Calculated properties

r2SCAN+rVV10 predicts that K₄Y₃US₈ (R3̄m) has an electron effective mass mn* (density of states) of 1.2 m₀, a conduction band effective density of states Nc at room temperature of 3.1e+19 per cm³, a CB1–CB2 separation within the CBM spin channel of 0.00 eV, a mh* of 33 m₀, a hole DOS mass mdh of 15 m₀ and a VB effective density of states at room temperature of 1.5e+21 per cm³.
hybrid DFT (HSE06) gives Dy₆SbO₁₂ (R3̄) (remark: 4f levels left out) a computed Eg of 0.00 eV.
DFT (r2SCAN) predicts that Ti8PdSi2Sb4 (I-42m) has a B0 of 117 GPa.
hybrid DFT (HSE06) gives monoclinic Lu₄Al₂O₉ a computed Eg of 5.80 eV.
DFT (r2SCAN) gives Zn deposited on 6H-SiC(0001) a γ_int of 1.65 J/m2.
r2SCAN+rVV10 gives the (101) surface of TlSn2Br5 (I4/mcm) (ending in half a plane of Br over Br and Sn) an outward displacement of the outermost Br atoms relative to the slab centre of 0.08 Å.
DFT (r2SCAN) gives Ti₂Ir₃Al (P4/mmm) a frequency of the lowest Γ-point optical mode (negative values denote imaginary frequencies) of 67.69 cm^-1.
hybrid DFT (HSE06) gives YRh₂NiB (P4/mmm) (+1% uniaxial strain along [100]) a computed Eg of 0.00 eV.
r2SCAN+rVV10 gives Nb₃SeI₃Br₄ (P3m1) an electron effective mass mn* (density of states) of 4.1 m₀, a conduction band effective density of states Nc at room temperature of 2.1e+20 per cm³, a gap to the next-higher conduction band of 0.75 eV, a mh* of 7.4 m₀, a hole DOS mass mdh of 17 m₀ and a VB effective density of states at room temperature of 1.8e+21 per cm³.
DFT (r2SCAN) predicts that GaAlAsP (R3m) has a dω_max/dP of 6.8 cm-1/GPa, a Grüneisen parameter of the highest-frequency mode of 1.30, a lowest mode gamma of vibrations at 50 cm-1 or higher of -1.1 and an incompressibility of 81 GPa.
r2SCAN+SOC gives positive charge carriers (holes) in LiYbBi (Pnma) (remark: The undoped crystal's own electrons and holes change the coefficient by 10 μV/K or more up to 10²¹ per cm³ at 300 K, up to 10²¹ at 600 K and up to 10²¹ at 900 K, and the second set's often at heavier doping and lower temperature too. Those values, of which some even have their sign reversed, hang on the overlap, and on giving electrons and holes the same relaxation time. r2SCAN can close a real gap; The holes are so heavy that they may hop rather than move in bands, which the calculation assumes) a Seebeck coefficient S at T = 600 K and doping concentration 1e+18 cm⁻³ of -75 uV/K, a Seebeck coefficient S at T = 600 K and doping concentration 1e+19 cm⁻³ of -75 uV/K, a Seebeck coefficient S at T = 600 K and doping concentration 1e+20 cm⁻³ of -76 uV/K and a Seebeck coefficient S at T = 600 K and doping concentration 1e+21 cm⁻³ of -84 uV/K.
r2SCAN+rVV10 predicts that Rb₃Pm₂SmS₆ (C2/m) (remark: 4f levels left out) has a convex hull distance ΔE_hull of 0.0 meV atom⁻¹ and a ρ_calc of 4.32 g/cm3.